Calculated properties

According to PBEsol, RhNiAl2 [Cmmm] has a lowest zone-centre optic mode frequency (negative when imaginary) of 123.4 cm⁻¹.